Computed values

1. PtS2Cl6 in P-1: r²SCAN+rVV10 (remark: doubtful) hole mass (harmonic mean over directions) 1.719 m_e